{"compound": "InGaZnO4", "space_group": "Imma", "method": "PBE+U", "unit-cell volume [Å³]": 336.6, "number of formula units Z": 4}
{"compound": "Bi2MnFeO6", "space_group": "P4/mmm", "method": "DFT (PBE)", "unit-cell volume [Å³]": 116.4, "number of atoms in the cell": 10}
{"compound": "C3AsN3F8", "space_group": "No. 15", "method": "r2SCAN+rVV10", "unit-cell volume (120 atoms) [Å³]": 1498}
{"compound": "HfPtZn", "space_group": "No. 11", "method": "DFT (r2SCAN)", "unit-cell volume (6 atoms) [Å³]": 102.2}
{"compound": "gamma-CuTi-type ZrAg", "method": "DFT (r2SCAN)", "unit-cell volume [Å³]": 80.05, "number of formula units Z": 2}
{"compound": "K3Mo2O8", "space_group": "No. 15", "method": "r2SCAN+U", "unit-cell volume [Å³]": 927.7, "number of atoms in the cell": 52}
{"compound": "CuAu-ordered In0.5Ga0.5P", "method": "DFT (LDA)", "unit-cell volume [Å³]": 88.04, "number of atoms in the cell": 4}
{"compound": "BeCdGeTe4", "space_group": "I-4", "method": "r2SCAN0", "unit-cell volume [Å³]": 423.9, "number of atoms in the cell": 14}